Simulation summary

| Crystal | Space group | Theory | Result |
|---|---|---|---|
| Be₈CoIrAl₂ | P4̄m2 | DFT (PBEsol) | conventional cell volume (Z = 2) 217.6 Å³; volume per atom 9.068 Å³ |
| HfGe2 | Cmcm | r2SCAN meta-GGA | conventional cell volume 213.2 Å³; number of atoms in the cell 12 |
| Ni3CuAl2 | P-6m2 | MACE-MPA-0 (machine-learned potential) | conventional cell volume 71.48 Å³; number of formula units Z 1 |
| Mg₃Cd₅S₈ | R3m | PET-MAD-S 1.6 (machine-learned potential) | conventional cell volume (hexagonal axes) 1168 Å³; number of formula units Z 3; volume per atom 24.34 Å³ |
| Zr2N2Se | P-3m1 | r2SCAN meta-GGA | conventional cell volume 76.77 Å³; number of atoms in the cell 5 |
| Nb3Ru2Al | P4/mmm | PET-OMat-S (machine-learned potential) | conventional cell volume 99.13 Å³; number of atoms in the cell 6 |
| CoRu₃Si₈ | Pm3̄m | PET-OMat-S (machine-learned potential) | conventional cell volume (Z = 1) 176.5 Å³; volume per atom 14.71 Å³ |
| NaCl-type barium oxide | - | WC | conventional cell volume (8 atoms) 165.3 Å³; volume per atom 20.67 Å³ |
| FeCoNi6B4 | Amm2 | r2SCAN meta-GGA | conventional cell volume 207.6 Å³; number of formula units Z 2; volume per atom 8.650 Å³ |
| epsilon-iron monosilicide | P2₁3 | MS2 | conventional cell volume 85.12 Å³; number of formula units Z 4; volume per atom 10.64 Å³ |
| VAu₅BeSb₃ | Cm | r2SCAN+rVV10 | conventional cell volume (Z = 16) 3155 Å³; volume per atom 19.72 Å³ |
| SnHfO₂S | P4/mmm | r2SCAN meta-GGA | conventional cell volume (5 atoms) 85.47 Å³ |
| IrRu₈ | I4/mmm | r2SCAN meta-GGA | conventional cell volume (Z = 2) 245.1 Å³ |
| BaIn₂P | P4/nmm | r2SCAN meta-GGA | conventional cell volume 255.4 Å³; number of atoms in the cell 8 |
| In3PAsN | Pm | MACE-MPA-0 (machine-learned potential) | conventional cell volume (12 atoms) 279.2 Å³ |
| NaScTe₂ | P6₃/mmc | MACE-MPA-0 (machine-learned potential) | conventional cell volume 239.6 Å³; number of formula units Z 2 |
| Hf3Ir3Ge2Si | P-62m | DFT (PBEsol) | conventional cell volume (9 atoms) 142.7 Å³ |
| HfPtPdZn | I-4m2 | PET-OMAD-S (machine-learned potential) | conventional cell volume (8 atoms) 124.9 Å³ |
| RuOsBeO | P3m1 | r2SCAN meta-GGA | conventional cell volume 250.3 Å³; number of atoms in the cell 24; volume per atom 10.43 Å³ |
| Mn₂CoNi | P4/mmm | DFT (PBEsol) | conventional cell volume 46.05 Å³; number of atoms in the cell 4; volume per atom 11.51 Å³ |
| SrCo₆Si₆ | Ibam | DFT (PBE) | conventional cell volume (52 atoms) 676.0 Å³ |
| Sc₂YAlO₆ | Cm | DFT (PBEsol) | conventional cell volume (20 atoms) 239.0 Å³; volume per atom 11.95 Å³ |
| Cu₃AlGa₂Te₆ | P31m | PET-OMat-S (machine-learned potential) | conventional cell volume (12 atoms) 340.4 Å³ |
| LiBH4 | Cc | r2SCAN meta-GGA | conventional cell volume 197.5 Å³; number of formula units Z 4; volume per atom 8.230 Å³ |